First-principles data

C12H10Cl2N2 in P-1 by HSE06 hybrid DFT -> calculated electronic band gap 3.42 eV
Cs4MnSb2Br12 in R-3m by r2SCAN+U+rVV10 -> formation energy relative to the convex hull 5 meV per atom, crystallographic density Dx 4.43 g/cm3, heat of formation with spin-orbit effects included -1.415 eV atom⁻¹
InGa2 in Cmmm by r2SCAN meta-GGA -> avg. Bader charge (In) 0.17 e, avg. Bader charge (Ga) -0.09 e
β-V3S, 2p core orbital of vanadium, reference: vanadium, in space group 229 by r2SCAN meta-GGA -> binding energy with respect to EF 512.64 eV, chemical shift of the core level 0.54 eV, ΔBE (initial-state contribution) 0.51 eV, relaxation contribution to the binding energy shift 0.03 eV
Sc6GeP2Se3 in C2/m by r2SCAN meta-GGA -> scandium 3d density of states at the Fermi energy per eV per scandium atom 0.57, germanium 4s density of states at the Fermi energy per eV per germanium atom 0.003, germanium 4p density of states at the Fermi energy per eV per germanium atom 0.11, phosphorus 3p density of states at the Fermi energy per eV per phosphorus atom 0.051, selenium 4p density of states at the Fermi energy per eV per selenium atom 0.064
La3YTi4O14 in R-3m by r2SCAN meta-GGA -> avg. Bader charge (La) 2.15 e, avg. Bader charge (Y) 2.26 e, avg. Bader charge (Ti) 2.38 e, avg. Bader charge (O) -1.30 e
Lu2Ta5V3Fe20 in I-4m2, u: 6.6, double counting: fixed, bands: pbesol, kelvin: 600 by PBEsol+DMFT at 600 K with U = 6.6 eV and a fixed double counting, paramagnetic -> gap in the paramagnetic DMFT spectral function 0.0 eV, mass enhancement m*/m from DFT+DMFT 2.24, DMFT Sommerfeld coefficient Cel/T per formula unit 291.8 mJ/(mol K²), largest long-time local moment (z component, paramagnetic DMFT) 1.09 μ_B, largest DMFT instantaneous on-site magnetic moment (z component) 2.25 μ_B
Ag2TeI6, Te-site Bi in a sheet, 1 in every 4 substituted by PBEsol+D3 -> energy of substitution -1.02 eV
CrSnSe3 in R-3 by r2SCAN+rVV10 -> Vzz(Se) 24.2 ×10²¹ V/m², EFG asymmetry (Se) 0.28
La4As2PSe in P2/m by r2SCAN+rVV10 -> arsenic 4p band centre (filled states only, Fermi level at zero) -2.34 eV, number of electrons in occupied 3p states per P atom 3.8, phosphorus 3p band centre (filled states only, Fermi level at zero) -2.41 eV, number of electrons in occupied 4p states per Se atom 4.5, selenium 4p band centre (filled states only, Fermi level at zero) -4.09 eV
In0.375Ga0.625As0.8125Sb0.1875/Al0.3125Ga0.6875As0.5Sb0.5 on InP(001) by HSE06 with spin–orbit coupling -> conduction band offset Ec(Al0.3125Ga0.6875As0.5Sb0.5) − Ec(In0.375Ga0.625As0.8125Sb0.1875) 0.680 eV, valence band offset Ev(In0.375Ga0.625As0.8125Sb0.1875) − Ev(Al0.3125Ga0.6875As0.5Sb0.5) -0.0338 eV, calculated bandgap of In0.375Ga0.625As0.8125Sb0.1875 0.505 eV, calculated bandgap of Al0.3125Ga0.6875As0.5Sb0.5 1.15 eV
Pa2Se4Br in Ima2 by r2SCAN+rVV10 -> distance between the nearest protactinium and selenium atoms 2.77 Å, distance between the nearest protactinium and bromine atoms 2.94 Å
BiNiO(AsO4) in P-1 by r2SCAN+U -> net magnetic moment μ 0.00 μB/atom
LiAsF6·3H2O in P63mc by r2SCAN+rVV10 -> formation energy relative to the convex hull 0.0 meV per atom, cohesive energy (E_coh) 3.72 eV atom⁻¹, crystallographic density Dx 2.65 g/cm3
Ag5TeS6 in C2/m by r2SCAN meta-GGA -> Fermi-level DOS including spin-orbit effects 0.57 per eV per atom
Ni2IrPt in R-3m by r2SCAN meta-GGA -> Fermi-level DOS including spin-orbit effects 0.80 per eV per atom, cohesive energy with SOC 5.21 eV atom⁻¹
BaAuAs2 in Cmcm by r2SCAN+rVV10 -> real dielectric function ε1(633 nm) 2.8, imaginary permittivity ε″ at 633 nm 7.2
Y5Ru in P4/mmm by r2SCAN meta-GGA -> hyperbolic bandwidth 0.00 eV, mean imaginary part of the interband dielectric function from 800 to 2500 nm 41
AgZnPS4 in Pna21, Zn-on-S antisite defect, Wyckoff position 4a (0.11, 0.75, 0.33) by r2SCAN with HSE06 band edges -> ZPL energy for hole capture by the -2 charge state 1.81 eV, reorganisation energy λ for hole capture by a centre of charge -2 0.43 eV, mean energy of the phonons coupled to hole capture by a centre of charge -2 27 meV, S (Huang–Rhys, lower bound) for h⁺ capture at q = -2 16.1, classical barrier ΔEb for non-radiative hole capture in the -2 charge state 1.10 eV, vertical emission energy for radiative hole capture by the -2 state 1.38 eV
AgMgInF6 in P42nm, missing F atom, 4c site (0.17, 0.17, 0.5) by r2SCAN with HSE06 band edges (remark: further charges may be stable) -> ZPL energy for hole capture by the -1 charge state 2.27 eV, reorganisation energy λ for hole capture by a centre of charge -1 1.06 eV, classical barrier ΔEb for non-radiative hole capture in the -1 charge state 0.35 eV, vertical emission energy for radiative hole capture by the -1 state 1.21 eV
Ca2Ga2Al5 in P4/mmm by r2SCAN meta-GGA -> interband part of Im ε(ω) at a photon energy of 3 eV 16, interband part of Im ε(ω) at a photon energy of 5 eV 5.0
Sr5SeS4 in C2/m, Sr-site Tb, 4i Wyckoff site with reduced coordinates (0.4, 0, 0.6) by r2SCAN+rVV10 with HSE06 band edges (remark: further charges may be stable; 4f levels left out) -> E(+1/0) - E_VBM 3.24 eV, donor ionization energy (+1/0) 0.05 eV
La2FeGe3 in Fmmm by r2SCAN meta-GGA -> number of electrons in occupied 5d states per La atom 2.1, lanthanum 5d band centre (filled states only, Fermi level at zero) -2.26 eV, number of electrons in occupied 4f states per La atom 0.2, lanthanum 4f band centre (filled states only, Fermi level at zero) -1.54 eV, number of electrons in occupied 3d states per Fe atom 6.7, iron 3d band centre (filled states only, Fermi level at zero) -2.47 eV
TlHP2O6 in P-1 by r2SCAN meta-GGA -> density of states effective mass of holes 5.0 m0, effective valence band density of states (300 K) 2.8e+20 cm^-3, energy separation between the two highest valence bands 0.01 eV
C4H8N12O6 in P21/c by r2SCAN+rVV10 -> formation energy relative to the convex hull 501 meV per atom, cohesive energy (E_coh) 4.26 eV atom⁻¹, crystallographic density Dx 1.90 g/cm3
sodium hydrosulfide in P21/m by r2SCAN meta-GGA -> average on-site force constant of Na 29 N/m, average on-site force constant of H 141 N/m, average on-site force constant of S 171 N/m
orthorhombic calcium metagermanate perovskite, -0.5% [001] uniaxial strain by DFT (PBEsol) -> lowest optical phonon frequency at Γ (imaginary shown as negative) 142.6 cm⁻¹, mean clamped-ion dielectric constant 4.548, static refractive index n(0) averaged over directions 2.132
YAuAl3 in Pnma by r2SCAN meta-GGA -> Vzz(Y) 4.01 ×10²¹ V/m², EFG asymmetry (Y) 0.36
Ti2Ni2Pd2InAl in P-4m2 by r2SCAN meta-GGA -> ΔEf -0.57 eV atom⁻¹
CuInMo2O8 in C2/c by HSE06 with spin–orbit coupling -> relaxation-time-normalized electrical conductivity of the undoped crystal along its most conductive axis at 600 K 0.00019 ×10¹⁸ per Ω m s, relaxation-time-normalized electrical conductivity of the undoped crystal along its most conductive axis at 900 K 0.013 ×10¹⁸ per Ω m s, undoped σ/τ along the second-best conducting axis at 600 K 0.00013 ×10¹⁸ per Ω m s, undoped σ/τ along the second-best conducting axis at 900 K 0.0082 ×10¹⁸ per Ω m s, electrical conductivity divided by relaxation time (undoped, third-best conducting axis, 600 K) 8e-05 ×10¹⁸ per Ω m s, electrical conductivity divided by relaxation time (undoped, third-best conducting axis, 900 K) 0.0060 ×10¹⁸ per Ω m s
K3VCl7 in Cm by r2SCAN+U+rVV10 -> Vzz(V) 7.87 ×10²¹ V/m², EFG asymmetry (V) 0.90, abs(CQ) for V 9.89 MHz, maximum vanadium nuclear quadrupole resonance (NQR) frequency 1.93 MHz
Ba5Y8Ni4O21 in I4/m by r2SCAN+U -> V/N 14.1 Å³/atom